LDA run on Cl1 Se1 Y1 (space group Pmmn) finished: volume of the conventional unit cell = 160.3 Å³, number of atoms in the cell = 6